DFT results

We ran r2SCAN on BiSc$_2$MoO$_8$ (No. 65) and found that its states at the Fermi level per eV per atom of its element (Bi 6s) is 0.30, its states at the Fermi level per eV per atom of its element (Bi 6p) is 0.022, its states at the Fermi level per eV per atom of its element (Sc 3d) is 0.034, its states at the Fermi level per eV per atom of its element (Mo 4d) is 0.36 and its states at the Fermi level per eV per atom of its element (O 2p) is 0.10.
We ran r2SCAN on ordered Hf$_{0.5}$Ti$_{0.5}$In (No. 123) and found that its mean Bader basin volume (Hf) is 18.3 Å³, its mean Bader basin volume (Ti) is 14.2 Å³ and its mean Bader basin volume (In) is 24.4 Å³.
When NaLuTe$_2$ (No. 164) is calculated with PBEsol, the elastic constant C13 is 16.28 GPa, the elastic constant C33 is 54.17 GPa, the elastic constant C44 is 18.43 GPa, the Poisson's ratio (Hill average) is 0.244, the longitudinal speed of sound in a polycrystal is 3.087 km/s and the transverse speed of sound in a polycrystal is 1.795 km/s.
We ran r2SCAN+rVV10 on Ba$_8$AsP$_3$Br$_4$ (No. 166) and found that its electron mass (in the ab plane) is 0.47 m_e and its electron mass (along c) is 0.48 m_e.
We ran r2SCAN with HSE06 band edges on a bromine dopant on a sulfur site in Sr$_2$P$_2$S$_6$ (No. 14) (Wyckoff 4e, x = 0.36, y = 0.5, z = 0.26) and found that its zero phonon line (electron capture at charge +1) is 2.14 eV, its relaxation energy (electron capture at charge +1) is 1.18 eV, its mean phonon energy (electron capture at charge +1) is 27 meV, its lower bound on the Huang Rhys factor (electron capture at charge +1) is 44.3, its classical barrier to nonradiative capture (electron capture at charge +1) is 0.20 eV and its emission peak if radiative (electron capture at charge +1) is 0.96 eV.
When ZrVP (Pnma) is calculated with r2SCAN, the resistivity at 300 K (a) is 40 μΩ cm, the resistivity at 300 K (b) is 49 μΩ cm and the resistivity at 300 K (c) is 40 μΩ cm.
We ran r2SCAN on VCr$_4$Mn$_5$ (No. 123) and found that its shear modulus is 73.5 GPa, its Young's modulus is 173 GPa, its Poisson ratio is 0.18, its density is 6.33 g/cm³, its hydrostatic bulk modulus is 88.6 GPa and its universal anisotropy index is 0.30.
When CaLa$_2$YRh (No. 123) is calculated with r2SCAN, the states at the Fermi level per eV per atom of its element (Ca 3d) is 0.72, the states at the Fermi level per eV per atom of its element (La 5d) is 1.64, the states at the Fermi level per eV per atom of its element (La 4f) is 0.15, the states at the Fermi level per eV per atom of its element (Y 4d) is 1.31 and the states at the Fermi level per eV per atom of its element (Rh 4d) is 0.18.
When Sr$_4$Rh (No. 64) is calculated with r2SCAN, for the best-conducting or the mean polarisation, the energy of the lowest plasmon for the best-conducting or the mean polarisation is 5.47 eV.
When W$_2$Ru$_2$CuAl$_3$ (No. 99) is calculated with HSE06, the calculated band gap is 0.00 eV.
When an arsenic dopant on an oxygen site in AgBO$_2$ (No. 9) is calculated with r2SCAN, against HSE06's band edges, the defect's acceptor level, above the valence-band top is 1.02 eV, the defect's deepest level, from the nearer band edge is 1.02 eV, the peak of the defect's emission is 1.20 eV and the defect's classical barrier to capture is 0.64 eV.
We ran r2SCAN on LiCu3TiS4 (P-43m) and found that its field gradient Vzz (S) is -4.00 ×10²¹ V/m², its field gradient's asymmetry (S) is 0.00, its quadrupole coupling size (S) is 6.72 MHz and its highest NQR line (S) is 3.36 MHz.